Computed values

orthorhombic Ag5Ge (space group Cmmm) by r2SCAN meta-GGA -> bulk modulus 99 GPa
monoclinic SbSe2 (space group C2/m), at 300 K by r2SCAN+rVV10 -> frequency below which heat is carried in 100 nm grains (50%) 40 cm-1, frequency below which heat is carried in 100 nm grains (90%) 107 cm-1
C26H42Cl4N4O (space group P1) by r2SCAN+rVV10 -> mean Bader basin volume (C) 8.8 Å³, mean Bader basin volume (H) 5.6 Å³, mean Bader basin volume (O) 20.0 Å³, mean Bader basin volume (N) 11.1 Å³, mean Bader basin volume (Cl) 34.9 Å³
cubic Be2CsH5 (space group P4_132) by r2SCAN meta-GGA -> shear modulus 18.2 GPa, Young's modulus 43.7 GPa, Poisson ratio 0.20, density 2.59 g/cm³, hydrostatic bulk modulus 24.2 GPa, universal anisotropy index 0.20
SrMgZnGe2 (space group I-4m2) by r2SCAN meta-GGA -> elastic constant (C11) 114 GPa, elastic constant (C12) 23.0 GPa, elastic constant (C13) 33.3 GPa, elastic constant (C33) 101 GPa, elastic constant (C44) 39.0 GPa, elastic constant (C66) 28.8 GPa
rhombohedral MgZrB2O6 (space group R-3) by r2SCAN meta-GGA -> density 3.91 g/cm³, energy above competing phases 16 meV/atom, cohesive energy 6.72 eV/atom
tetragonal Rh12VTi3 (space group P4/mmm) by r2SCAN meta-GGA -> states at the Fermi level 0.68 per eV per atom
monoclinic Bi2Si2O7 (space group C2/m), +1% biaxial strain in the (001) plane by HSE06 hybrid DFT -> calculated band gap 3.41 eV
LaTiO3 (space group R-3c) by r2SCAN+U -> electrons per atom (filled shells, La 5d) 1.2, band centre from the valence band top (filled shells, La 5d) -5.30 eV, electrons per atom (filled shells, La 4f) 0.2, band centre from the valence band top (filled shells, La 4f) -4.19 eV, electrons per atom (filled shells, Ti 3d) 2.1, band centre from the valence band top (filled shells, Ti 3d) -3.61 eV
monoclinic Sr5BaO6 (space group C2/m) by r2SCAN meta-GGA -> hole Frohlich coupling 5.36, mean longitudinal polar phonon 55 meV
a-C-N-Si-B (30 at.% N, 16 at.% Si and 8 at.% B, balance C, mass density 2.898 g cm⁻³) by r2SCAN+rVV10 (remark: a learned potential made the glass; the alloy has partly unmixed) -> harmonic heat capacity (500 K) 1.11 J/(g K), harmonic heat capacity (600 K) 1.23 J/(g K)
As5Te7I (space group Cm), (20-1) surface, ending in Te over Te and As, from the bulk band edges by r2SCAN+rVV10 -> surface electron affinity 4.33 eV
tetragonal Si3Ge(112) [diamond structure (110)] grown on orthorhombic AlGaN2(100) [wurtzite (11-20)] by r2SCAN+rVV10 with HSE06 band edges -> valence offset (film less substrate) 2.33 eV, conduction offset (film less substrate) -1.23 eV
trigonal LaYP2O8 (space group P-3m1) by r2SCAN meta-GGA -> energy above hull 111 meV/atom, cohesive energy 6.32 eV/atom, density 4.03 g/cm³
rhombohedral ZnCd2BeTe4 (space group R3m) by HSE06 hybrid DFT -> calculated smallest direct gap 1.893 eV
Cu2ZrS3 (space group C2/m), electrons by r2SCAN + spin-orbit coupling (remark: The undoped crystal's own electrons and holes change the coefficient by 10 μV/K or more up to 10¹⁸ per cm³ at 600 K and up to 10¹⁹ at 900 K, and the second set's often at heavier doping and lower temperature too. Those values hang on the gap, and on giving electrons and holes the same relaxation time. r2SCAN usually makes a gap too narrow) -> highest power factor over relaxation time (300 K) 6.0 ×10¹⁰ W/(m K² s), highest power factor over relaxation time (600 K) 16 ×10¹⁰ W/(m K² s), highest power factor over relaxation time (900 K) 23 ×10¹⁰ W/(m K² s)
orthorhombic FeTaAs (space group Pnma) by r2SCAN meta-GGA -> largest spin moment within a sphere 1.49 μB, best other order less best altermagnet -41 meV per magnetic atom
orthorhombic H3O4N (space group Pna2_1) by HSE06 hybrid DFT -> calculated least direct gap 5.91 eV, calculated band gap with spin-orbit coupling 5.91 eV
tetragonal AgPd7Te2 (space group I4/mmm) by r2SCAN meta-GGA -> formation energy -0.19 eV per atom
Ba2MgUO6 (space group Fm-3m), electrons by r2SCAN + spin-orbit coupling (remark: The undoped crystal's own electrons and holes change the coefficient by 10 μV/K or more up to 10¹⁸ per cm³ at 900 K, and the second set's often at heavier doping and lower temperature too. Those values hang on the gap, and on giving electrons and holes the same relaxation time. r2SCAN usually makes a gap too narrow. HSE06 gives these bands a gap of 3.63 eV; The electrons are so heavy that they may hop rather than move in bands, which the calculation assumes) -> Seebeck coefficient at 900 K (doping 1e+19 per cm³) -621 μV/K, Seebeck coefficient at 900 K (doping 1e+20 per cm³) -422 μV/K
monoclinic SnInIrCa (space group C2/m) by HSE06 hybrid DFT -> calculated band gap 0.00 eV
orthorhombic RhSr2BaO5 (space group Immm) by r2SCAN shifted to the HSE06 gap -> onset of direct absorption at 10 per μm 1.76 eV, efficiency of an ideal solar cell 0.5 μm thick by direct absorption 25.2 %
β-Si3N4 (space group P6_3/m), substitutional Mg impurity at the Si site (MgSi) by HSE06 hybrid DFT -> transition level above valence band (0/-1) 0.54 eV, transition level below conduction band (0/-1) 5.24 eV, transition level above valence band (-1/-2) 1.41 eV, transition level below conduction band (-1/-2) 4.37 eV
orthorhombic FeMgGe2 (space group Cmcm) by r2SCAN meta-GGA -> mean Bader basin volume (Mg) 6.1 Å³, mean Bader basin volume (Fe) 15.5 Å³, mean Bader basin volume (Ge) 20.4 Å³